Simulation summary

r2SCAN+U+rVV10 gives the lithium bismuth manganese bromide LiBiMnBr6 (P-31c) a distance to the next valence band of its spin of 0.00 eV.

r2SCAN+rVV10 gives beta-triniobium octabromide a distance to the next valence band of its spin of 0.70 eV.

DFT-r2SCAN predicts that the lithium technetium oxide Li4TcO4 (P-1) has a distance to the next valence band of its spin of 0.18 eV.

r2SCAN+U predicts that SrFeTi(PO4)3 (R3c) has a distance to the next valence band of its spin of 0.03 eV.

r2SCAN+U+rVV10 predicts that CsFeCl4 (Pnma) has a distance to the next valence band of its spin of 0.00 eV.

r2SCAN+U predicts that VSb2O5 (Pnma) has a distance to the next valence band of its spin of 0.00 eV.

r2SCAN+rVV10 gives the sodium silver gold chloride NaAg2AuCl8 (P2/m) a distance to the next valence band of its spin of 0.00 eV.

r2SCAN+U predicts that Rb3Ce(AsO4)2 (P-3m1) has a distance to the next valence band of its spin of 2.50 eV and a distance to the valence top of the other spin of 2.50 eV.

DFT-r2SCAN gives Ba4Fe3S6F4 (Pnma) a distance to the next valence band of its spin of 0.00 eV.

DFT-r2SCAN predicts that Cm4TiO4Se4 (C2/m) has a distance to the next valence band of its spin of 0.09 eV.

DFT-r2SCAN gives the strontium manganese nitride Sr4MnN4 (P-1) a distance to the next valence band of its spin of 0.10 eV.

r2SCAN+rVV10 gives CsCrSnS4 (Pm) a distance to the next valence band of its spin of 0.02 eV.

r2SCAN+U predicts that Li2CoCl4 (P2/m) has a distance to the next valence band of its spin of 0.05 eV.

r2SCAN+U predicts that the strontium lanthanum iron oxide Sr2LaFe3O9 (P-3m1) has a distance to the next valence band of its spin of 0.00 eV.

r2SCAN+U gives pseudobrookite iron(III) titanate a distance to the next valence band of its spin of 0.00 eV.

DFT-r2SCAN gives the cesium gadolinium chromium oxide CsGdCr2O8 (P-3m1) a distance to the next valence band of its spin of 0.00 eV.

r2SCAN+U+rVV10 gives the sodium lead manganese bromide Na2PbMnBr6 (R3) a distance to the next valence band of its spin of 0.12 eV.

DFT-r2SCAN predicts that SrCm2O4 (Cmcm) has a distance to the next valence band of its spin of 0.00 eV.

r2SCAN+U gives the strontium gallium molybdenum oxide SrGaMoO5 (C2/c) a distance to the next valence band of its spin of 0.00 eV.

r2SCAN+U gives MnMoO4 (Cmcm) a distance to the next valence band of its spin of 0.00 eV.

r2SCAN+U predicts that BaCr4Sb2O12 (I4/m) has a distance to the next valence band of its spin of 0.00 eV.

DFT-r2SCAN gives the thallium copper palladium fluoride Tl2Cu3PdF12 (C2) a distance to the next valence band of its spin of 0.00 eV.

r2SCAN+U predicts that the rubidium uranium vanadium oxide RbUV2O8 (P-3m1) has a distance to the next valence band of its spin of 1.03 eV and a distance to the valence top of the other spin of 1.06 eV.

r2SCAN+U gives the thallium nickel titanium oxide Tl2NiTiO6 (C2/m) a distance to the next valence band of its spin of 0.28 eV.